DFT results

compound; space group; functional; result
Y2Mg2Nb3B12; R-3m; r2SCAN meta-GGA; "volume of the conventional unit cell (hexagonal axes) 609.9 Å³; number of formula units Z 3; volume per atom 10.70 Å³"
rock-salt neptunium arsenide; -; MACE-MPA-0 (machine-learned potential); "volume of the conventional unit cell 196.8 Å³; number of formula units Z 4"
Al2InP2As; #119; GGA-PBEsol; volume of the conventional unit cell (Z = 2) 273.7 Å³
AlGe8As; #160; r²SCAN+rVV10; volume of the conventional unit cell (hexagonal axes, 30 atoms) 681.6 Å³